* WCoGe (Pnma): DFT (PBEsol) volume of the unit cell (12 atoms) 157.4 Å³
* SI₂ (P4₂/mnm): r2SCAN+D3(BJ) volume of the unit cell (Z = 2) 228.2 Å³, volume per atom 38.03 Å³